{"compound": "C2H12F6N2Si", "space_group": "Pnnm, #58", "method": "r2SCAN+rVV10", "formation energy [eV per atom]": -1.31}
{"compound": "La4GaSe2S", "space_group": "P2/m, #10", "method": "r2SCAN+rVV10", "plasma frequency [eV]": 2.90, "rms Fermi velocity [×10⁵ m/s]": 4.21, "resistivity times mean free path [×10⁻¹⁶ Ω m²]": 26.8, "lowest plasma frequency [eV]": 2.71, "highest plasma frequency [eV]": 3.23, "resistivity times mean free path along best axis [×10⁻¹⁶ Ω m²]": 23.5}
{"compound": "Ba2Mg2Al15", "space_group": "R-3m, #166", "method": "r²SCAN", "volume [Å³ per atom]": 20.1}
{"compound": "Ba2La2GeSe3", "space_group": "Pmma, #51", "system": "(001)-oriented surface", "method": "r2SCAN+rVV10", "work function [eV]": 2.17}
{"compound": "Cs3HoSc2Te6", "space_group": "C2/m, #12", "method": "HSE", "remark": "4f levels left out", "theoretical least direct gap [eV]": 2.29, "theoretical band gap with spin-orbit coupling [eV]": 1.36, "theoretical least direct gap with spin-orbit coupling [eV]": 2.00}
{"compound": "TiCoPdAl", "space_group": "F-43m", "method": "r²SCAN", "colour CIELAB (L*)": 75, "colour CIELAB (a*)": 2, "colour CIELAB (b*)": 0.00, "colour CIELAB (C*)": 2}
{"compound": "La3CuGeS7", "space_group": "P63, #173", "system": "Al replacing Ge (Al(Ge)), under the most favorable growth conditions for the defect", "method": "r2SCAN with HSE06 band edges", "remark": "further charges may be stable", "formation energy with Fermi level in mid gap [eV]": -0.62}
{"compound": "C9H8Br2O3", "space_group": "P21, #4", "method": "r2SCAN with spin–orbit coupling", "valence spin splitting [meV]": 6, "valence spin splitting coefficient α [eV Å]": 0.06, "conduction spin splitting [meV]": 0.00}
{"compound": "Hf2V3Rh", "space_group": "R-3m, #166", "system": "ε_biax = +0.5% in the (0001) plane", "method": "PET-OMAD-S (machine-learned potential)", "energy relative to the unstrained cell [meV/atom]": 0.533, "mean in-plane stress, positive in tension [GPa]": 1.060}
{"compound": "IrRh2Ni2Al5", "space_group": "R3m", "system": "Si substituting for Al (next to 1 Ir, 1 Ni and 6 Rh), 5% Si", "method": "GGA-PBEsol", "density of states within about 0.4 eV of the Fermi level [states/eV per atom]": 0.399}
{"compound": "CaMoO4", "space_group": "C2/m, #12", "system": "conduction electrons", "method": "r2SCAN with spin–orbit coupling", "highest power factor over relaxation time (300 K) [×10¹⁰ W/(m K² s)]": 5.5, "highest power factor over relaxation time (600 K) [×10¹⁰ W/(m K² s)]": 9.0, "highest power factor over relaxation time (900 K) [×10¹⁰ W/(m K² s)]": 9.8}
{"compound": "α-Al2O3", "system": "complex formed by Cl replacing O and Si replacing Al (Cl(O)–Si(Al))", "method": "HSE", "remark": "Cl_O–Si_Al(-2) has rearranged away from the named sites; the host may rearrange around Cl_O–Si_Al(-2)", "net spin moment (charge -2) [μB]": 0}
{"compound": "Ba4AsPCl2", "space_group": "P2/m, #10", "method": "r2SCAN+rVV10", "distance to the next valence band [eV]": 0.01}
{"compound": "Rb2PaOs3O12", "space_group": "C2", "method": "r²SCAN", "formation energy [eV per atom]": -1.83}
{"compound": "R32 Ni3S2(10-11) on I41/a BaMoO4(001)", "method": "r2SCAN+rVV10", "remark": "this method failed a lab check: work of separation", "work of separation [J/m²]": 0.816}
{"compound": "ZrIrLiAl", "space_group": "F-43m, #216", "method": "GGA-PBEsol", "lowest optical phonon at the zone centre (negative if imaginary) [cm⁻¹]": 157.2}
{"compound": "Cu6TiNbTe8", "space_group": "P-4m2, #115", "method": "r2SCAN+rVV10", "states at Fermi level with spin-orbit coupling [per eV per atom]": 0.57}
{"compound": "Ba2SnPbO6", "space_group": "C2/m, #12", "system": "-2% axial strain in the [100] direction", "method": "PBEsol+D3(BJ)", "energy relative to the unstrained cell [meV/atom]": 3.340, "uniaxial stress, positive in tension [GPa]": -3.611}
{"compound": "InAs/In0.375Al0.625As0.25Sb0.75 heterojunction (substrate: GaSb(001))", "method": "HSE06 with spin–orbit coupling", "electron barrier from the first layer into the second [eV]": 1.222, "hole barrier from the first layer into the second [eV]": -0.303, "theoretical first layer's gap [eV]": 0.263, "theoretical second layer's gap [eV]": 1.182}
{"compound": "C6H13InO3", "space_group": "P1, #1", "method": "r2SCAN+rVV10", "mean Bader basin volume (In) [Å³]": 17.4, "mean Bader basin volume (H) [Å³]": 7.2, "mean Bader basin volume (C) [Å³]": 9.6, "mean Bader basin volume (O) [Å³]": 15.0}
{"compound": "BaMg(CO3)2", "space_group": "R-3, #148", "system": "K replacing Ba (K(Ba))", "method": "r2SCAN with HSE06 band edges", "remark": "further charges may be stable", "zero phonon line (electron capture at charge 0) [eV]": 4.83, "relaxation energy (electron capture at charge 0) [eV]": 1.19, "mean phonon energy (electron capture at charge 0) [meV]": 81, "classical barrier to nonradiative capture (electron capture at charge 0) [eV]": 2.80, "emission peak if radiative (electron capture at charge 0) [eV]": 3.65, "emission width at 300 K (electron capture at charge 0) [eV]": 0.76}
{"compound": "monoclinic HfO2", "space_group": "P21/c, #14", "system": "complex formed by Ca replacing Hf and an O vacancy defect (Ca(Hf)–Vac(O))", "method": "HSE", "remark": "the host may rearrange around Ca_Hf(0)", "binding energy (positive if they attract) (between neutral defects) [eV]": 6.90}
{"compound": "P63/mmc Ti2AlN(0001) on P-4m2 Si3Ge(112) [diamond structure (110)]", "method": "r2SCAN+rVV10", "remark": "this method failed a lab check: work of separation", "work of separation [J/m²]": 3.96}
{"compound": "MoNi4Pd", "space_group": "F-43m, #216", "method": "r²SCAN", "formation energy [eV per atom]": -0.03}